First-principles data

ordered Ta0.5Nb0.5Au (P4mm, no. 99)
functional: DFT (r2SCAN)
remark: the magnetic order is undecided
maximum local magnetic moment: 0.47 μB
saturation magnetic polarisation J_s: 0.00 T
Fermi-level spin polarization magnitude: 0.00 %
FM stabilisation energy against the most favourable competing order: -3 meV per magnetic atom

MgSi0.125Ge0.875N2 (Pna21), random alloy
functional: hybrid DFT (HSE06)
calculated band gap including spin-orbit coupling: 4.34 eV
calculated bowing parameter b of the energy gap: 0.26 eV

Ag5PSe4Br2 (Amm2, no. 38)
functional: r2SCAN+rVV10
enthalpy of formation: -0.25 eV atom⁻¹

PrPdCd (P-62m, no. 189)
functional: DFT (r2SCAN)
ħω_ph at 50% of cumulative ρ(77 K): 9.6 meV